{"formula": "Al2CaTe4", "sg": "P4/nbm", "case": "aluminum-on-calcium antisite defect, under the most favorable growth conditions for the defect", "xc": "r2SCAN+rVV10 with HSE06 band edges", "formation energy with Fermi level in mid gap [eV]": 1.69}
{"formula": "Al4BaS7", "sg": "C2/c", "xc": "PBEsol", "formation energy [eV per atom]": -1.28}
{"formula": "Zr3NiS6", "sg": "R-3", "xc": "HSE06", "calculated band gap [eV]": 0.00}
{"formula": "Hf3O", "sg": "P6322", "case": "(11-20) surface, 8.3-Å-thick slab", "xc": "r2SCAN+D3(BJ)", "calculated band gap [eV]": 0.00}
{"formula": "AlRu4Nb3", "sg": "P4/mmm", "xc": "r²SCAN", "formation energy [eV per atom]": -0.44}
{"formula": "PdAu2Zn5", "sg": "I4/mmm", "case": "at 12 GPa", "xc": "PBEsol", "volume [Å³ per atom]": 13.6}
{"formula": "NiCr", "sg": "Pm-3m", "xc": "PBEsol", "net magnetic moment [μB per atom]": 0.00}
{"formula": "TiNb2Si2", "sg": "P4/mbm", "xc": "r²SCAN", "density of states within about 0.4 eV of the Fermi level [states/eV per atom]": 0.340}
{"formula": "TiPb15O17", "sg": "Pmm2", "xc": "r²SCAN", "remark": "signs depend on the cell's orientation", "second-harmonic coefficient (d32) [pm/V]": -2.86, "second-harmonic coefficient (d31) [pm/V]": -2.20, "second-harmonic coefficient (d33) [pm/V]": -0.26}
{"formula": "NbWMo2", "sg": "Imm2", "xc": "BEEF-vdW", "density of states within about 0.2 eV of the Fermi level [states/eV per atom]": 0.481, "mean Fermi velocity [10⁵ m/s]": 7.128}
{"formula": "Eu2MnB2O6", "sg": "C2/m", "case": "151Eu Mössbauer effect", "xc": "r²SCAN", "isomer shift against EuF3 (Eu) [mm/s]": -13.4, "quadrupole coupling (Eu) [mm/s]": 11.36, "field gradient Vzz (Eu) [×10²¹ V/m²]": 9.04, "field gradient's asymmetry (Eu)": 0.13}
{"formula": "ordered Rb0.5Li0.5Br", "sg": "Cmcm", "case": "(130) surface, terminated by Li over Rb, from the bulk band edges", "xc": "HSE06", "surface electron affinity [eV]": 1.02}
{"formula": "PuRb5O4", "sg": "P-1", "xc": "r2SCAN+rVV10", "electrons outside the atoms per formula unit": 0.30}
{"formula": "FeZrP", "sg": "Pnma", "xc": "r²SCAN", "field gradient Vzz (P) [×10²¹ V/m²]": 2.88, "field gradient's asymmetry (P)": 0.02}
{"formula": "GaCd2LiS4", "sg": "I-4", "case": "in the unit cell of LiCd2GaSe4", "xc": "MACE-MPA-0 (machine-learned potential)", "elastic constant C44 [GPa]": 23.55, "Poisson's ratio (Hill average)": 0.174, "longitudinal speed of sound in a polycrystal [km/s]": 3.721, "transverse speed of sound in a polycrystal [km/s]": 2.337, "elastic Debye temperature [K]": 255.6}
{"formula": "C34H28Cl4Cu2N2O8", "sg": "P-1", "xc": "r2SCAN+rVV10", "nearest neighbours (H–C) [Å]": 1.08, "nearest neighbours (C–O) [Å]": 1.26, "nearest neighbours (N–C) [Å]": 1.33, "nearest neighbours (C–C) [Å]": 1.39, "nearest neighbours (C–Cl) [Å]": 1.78, "nearest neighbours (Cu–O) [Å]": 1.96}
{"formula": "BaZnBO3F", "sg": "P-6", "case": "silicon on the boron site, under the most favorable growth conditions for the defect", "xc": "r2SCAN with HSE06 band edges", "formation energy with Fermi level at valence band top (charge +1) [eV]": -0.24, "formation energy with Fermi level at valence band top (charge 0) [eV]": 2.83, "formation energy with Fermi level at valence band top (charge -1) [eV]": 6.77}
{"formula": "TiOF2", "sg": "C2221", "xc": "r²SCAN", "distance to the next valence band [eV]": 0.00}
{"formula": "AlLaBa2Te5", "sg": "Cmc21", "xc": "r2SCAN+rVV10", "vibrational free energy (50 K) [meV/atom]": 18, "vibrational free energy (100 K) [meV/atom]": 10, "vibrational free energy (200 K) [meV/atom]": -20, "vibrational free energy (298 K) [meV/atom]": -62, "vibrational free energy (600 K) [meV/atom]": -235, "vibrational free energy (1000 K) [meV/atom]": -525}
{"formula": "rutile SnO2", "case": "nitrogen on the oxygen site next to niobium on the tin site", "xc": "HSE06", "remark": "N_O–Nb_Sn(+6) may not be converged; the host may rearrange around N_O–Nb_Sn(+6); N_O(+5) can rearrange into a lower defect; N_O(+5) may not be converged; the host may rearrange around N_O(+5)", "binding energy (positive if they attract) (N_O(+5) + Nb_Sn(+1) → N_O–Nb_Sn(+6)) [eV]": -0.27}
{"formula": "Ge2As2Te5", "sg": "P-3m1", "case": "chlorine on the tellurium site (next to 3 As), 5% Cl doping", "xc": "HSE06", "remark": "doubtful: the k-mesh, or the interpolation on it, may be too coarse", "calculated widest gap near the Fermi level [eV]": 0.535}
{"formula": "Ag3PdBr7", "sg": "Cm", "xc": "r2SCAN with spin–orbit coupling", "valence spin splitting [meV]": 28, "valence spin splitting coefficient α [eV Å]": 0.29, "conduction spin splitting [meV]": 0.00, "conduction spin splitting coefficient α [eV Å]": 0.11}
{"formula": "AgInS2", "sg": "R-3m", "case": "interstitial H", "xc": "r2SCAN with HSE06 band edges", "transition level above valence band (+1/0) [eV]": 0.90, "transition level below conduction band (+1/0) [eV]": 0.01}
{"formula": "ordered In1.5Al0.5O3", "sg": "R-3", "case": "(10-11) surface, terminated by a half-occupied layer of In over O and O, from the bulk band edges", "xc": "r²SCAN", "surface electron affinity [eV]": 3.95}
{"formula": "MgHg2Se3", "sg": "Imm2", "case": "holes", "xc": "r2SCAN with spin–orbit coupling", "remark": "The undoped crystal's own electrons and holes change the coefficient by 10 μV/K or more up to 10¹⁸ per cm³ at 600 K and up to 10¹⁹ at 900 K, and the second set's often at heavier doping and lower temperature too. Those values, of which some even have their sign reversed, hang on the gap, and on giving electrons and holes the same relaxation time. r2SCAN usually makes a gap too narrow. HSE06 gives these bands a gap of 0.88 eV", "Seebeck coefficient at 900 K (doping 1e+18 per cm³) [μV/K]": -135, "Seebeck coefficient at 900 K (doping 1e+19 per cm³) [μV/K]": 379, "Seebeck coefficient at 900 K (doping 1e+20 per cm³) [μV/K]": 302, "Seebeck coefficient at 900 K (doping 1e+21 per cm³) [μV/K]": 140}
{"formula": "C9H7CrO3", "sg": "P-1", "xc": "r2SCAN+rVV10", "mean electron effective mass [electron masses]": 11.00}
{"formula": "AlIn5Sb6", "sg": "R3", "xc": "r²SCAN", "remark": "without LO-TO splitting", "highest zone-center phonon frequency [cm⁻¹]": 289}
{"formula": "IrCr2B2", "sg": "Immm", "xc": "r²SCAN", "unscreened plasma energy of free electrons [eV]": 3.76, "least unscreened plasma energy over polarisations [eV]": 2.65, "lowest plasmon [eV]": 23.84, "sunlight absorbed by an opaque piece [%]": 43, "daylight through a 10 nm film [%]": 17, "width of hyperbolic range [eV]": 0.00}
{"formula": "CaKP", "sg": "P-62m", "xc": "CAM-B3LYP", "calculated band gap [eV]": 3.91}
{"formula": "CuSeO4", "sg": "P21/m", "case": "(001) surface, terminated by O (out of SeO) over Se (out of SeO) and 2 O", "xc": "r²SCAN", "surface energy [J/m²]": 0.36}
{"formula": "GaAlMgSe4", "sg": "P222", "case": "periodic 1/1 multilayer", "xc": "r²SCAN", "formation energy [eV per atom]": -1.03}
{"formula": "langasite-type Ca3Al3Si2TaO14", "xc": "HSE06+BSE", "binding energy of the lowest direct exciton [eV]": 1.631, "energy of the lowest bright exciton [eV]": 4.894, "refractive index at 589 nm with excitons": 1.847}